Calculated properties

| Crystal | Space group | System | Method | Remark | Result | observed |
|---|---|---|---|---|---|---|
| LiLaSiO4 | I-4 | - | r2SCAN | - | crystal density 4.56 g/cm3; E_compound − E_competing phases 40 meV atom⁻¹; cohesive energy E_c 6.27 eV/atom | - |
| indium gallium aluminum nitride (In2Ga3AlN6) | Cm, monoclinic | +1.5% (001) biaxial strain | SevenNet-l3i5 (machine-learned potential) | - | V/N 13.1 A^3/atom | - |
| intermetallic ScAl2 | P6_3/mmc, hexagonal | - | r2SCAN | - | spectral bandwidth of optical hyperbolicity 0.00 eV; CIELAB chroma C*_ab 3; L* colour parameter 81; CIELAB a* 0.00; CIE 1976 colour parameter b* 3; minimum plasma energy over polarizations 3.96 eV | - |
| dysprosium zirconium sulfide (Dy2ZrS4) | Cmmm, orthorhombic | - | PBEsol | 4f moments left out | magnetization M 0.00 Bohr magnetons per atom | - |
| intermetallic LiPd | R-3m, rhombohedral | - | phonons alone in r2SCAN, at 300 K | - | electron MFP at 300 K 40.5 nm | - |
| CO2 | I-42d, tetragonal | - | rev-vdW-DF2 | doubtful | average electron effective mass 1.33 mₑ | - |
| barium cerium nickel nitride (BaCeNi2N2) | Pmn2_1, orthorhombic | - | r2SCAN | - | enthalpy of formation -0.77 eV/atom | - |
| GeP | C2/m, monoclinic | two-dimensional crystal, 2L | PET-OMat-S+D3(BJ) (machine-learned potential) | - | energy of cleavage 0.45 J/m^2 | - |
| PbS | P213 | - | HSE06 | - | calculated E_g^dir 2.31 eV | PbS (rocksalt, Fm-3m): smallest direct gap 0.41 eV (300 K) |
| calcium iron fluoride (CaFe2F6) | Fddd, orthorhombic | - | r2SCAN+U | - | calculated E_g^dir 3.13 eV | - |
| B2 AlRh | Pm-3m, cubic | - | PBEsol | doubtful | DOS near E_F (about ±0.2 eV) 0.266 states/eV per atom; mean magnitude of the group velocity on the Fermi surface 5.735 10⁵ m/s | - |
| CaGdTi3N5 | R3m | - | r2SCAN | - | crystal density 6.07 g/cm3; E_compound − E_competing phases 74 meV atom⁻¹; cohesive energy E_c 6.13 eV/atom; DOS at E_F 0.30 per eV per atom | - |